DFT results

- Ca3CoC4 (space group C2/m): r2SCAN field gradient Vzz (Co) -12.3 ×10²¹ V/m², field gradient's asymmetry (Co) 0.44, quadrupole coupling size (Co) 125 MHz, highest NQR line (Co) 26.3 MHz
- Y$_5$RhIr$_4$ (space group P4/mmm, no. 123): r2SCAN field gradient Vzz (Rh) -1.72 ×10²¹ V/m², field gradient's asymmetry (Rh) 0.00